Calculated properties

| Compound | Symmetry | Case | Theory | Result |
|---|---|---|---|---|
| V6NS2 | C2/m | - | r2SCAN meta-GGA | largest local spin moment inside an integration sphere 0.67 μB |
| Mn2Sc2O7 | Fd-3m | (211) surface | r2SCAN meta-GGA | surface energy per unit area 2.00 J/m^2 |
| C6H6Cl6FeO9Ru2 | P-1, no. 2 | under 1.5 GPa pressure | HSE06 hybrid DFT | theoretical VBM–CBM gap 3.13 eV |
| CaYAu2 | P4/mmm, no. 123 | - | r2SCAN meta-GGA | average QTAIM charge of Ca 1.39 e; average QTAIM charge of Y 1.75 e; average QTAIM charge of Au -1.57 e |
| Ca2Pt4InSn3 | P-4m2, no. 115 | - | r2SCAN meta-GGA | closest Pt–Sn contact distance 2.59 Å; closest Pt–In contact distance 2.70 Å; closest Ca–Sn contact distance 3.42 Å |
| SmPt4In | F-43m, no. 216 | - | r2SCAN meta-GGA | average QTAIM atomic volume of Sm 16.6 Å^3; average QTAIM atomic volume of Pt 19.0 Å^3; average QTAIM atomic volume of In 18.0 Å^3 |
| Tl2Ni2O5 | P4/mmm, no. 123 | - | r²SCAN+U | reflectance at 450 nm 19 %; reflectance at 550 nm 19 %; reflectance at 633 nm 31 %; reflectance at 650 nm 31 % |
| P-6m2 MoP(10-10) on P42/mnm V8N(100) | - | - | r²SCAN+rVV10 | work of separation (WoS) 5.25 J/m^2; closest atomic contact across the interface 2.24 Å; work function of MoP minus that of V8N 0.55 eV |
| ordered Mg0.5Hg0.5O | R-3m, no. 166 | - | r²SCAN+U | theoretical minimum direct energy gap 2.86 eV |
| K2PuSnBr8 | P2/m, no. 10 | - | r²SCAN+rVV10 shifted to the HSE06 gap | α at 589 nm (direct transitions only) 1.9 per μm; limiting efficiency of a 0.5-micrometre-thick solar cell based on the direct absorption spectrum 0.1 % |
| ordered Cs0.5Na0.5Br | P4/nmm, no. 129 | - | r²SCAN+rVV10 shifted to the HSE06 gap | direct absorption onset at α = 1 μm⁻¹ 5.45 eV; theoretical absorption onset energy minus bandgap 0.12 eV; direct absorption onset at α = 10 μm⁻¹ 6.36 eV; α at 589 nm (direct transitions only) 0.00 per μm; limiting efficiency of a 0.5-micrometre-thick solar cell based on the direct absorption spectrum 0.0 % |
| Ni4InSn6 | I-42m, no. 121 | - | r2SCAN meta-GGA | Drude plasma frequency 4.37 eV; √⟨v_F²⟩ 5.20 ×10⁵ m/s; λ × ρ0 14.6 ×10⁻¹⁶ Ω m²; minimum plasma frequency 4.29 eV; ωp,max 4.53 eV; product of bulk resistivity and mean free path (ρ0λ) along the optimal axis 13.9 ×10⁻¹⁶ Ω m² |